First-principles data

r2SCAN meta-GGA predicts that CuHgFeS3 (C2) has a max. AM spin splitting of 0.19 eV, an average AM spin splitting of 0.038 eV and an energy of the lowest non-altermagnetic order relative to the lowest altermagnetic order of 7.7 meV per magnetic atom.